Computed values

| formula | symmetry | case | theory | remark | S (900 K, doping 1e+18 cm⁻³) [uV/K] | S (900 K, doping 1e+19 cm⁻³) [uV/K] | S (900 K, doping 1e+20 cm⁻³) [uV/K] | S (900 K, doping 1e+21 cm⁻³) [uV/K] |
|---|---|---|---|---|---|---|---|---|
| chopinite Mg3(PO4)2 | P21/c | holes | r2SCAN + spin-orbit coupling | The holes are so heavy that they may hop rather than move in bands, which the calculation assumes | 849 | 651 | 452 | 251 |